HfFe₆Ge₆ (P6/mmm, hexagonal); r²SCAN; volume of the conventional unit cell (13 atoms): 179.5 Å³